Calculations on H4NiO2I2 (space group Pmna, no. 53) (pressure: 2.5 GPa) with rev-vdW-DF2 (remark: doubtful) yield a 193 nm refractive index of 2.295.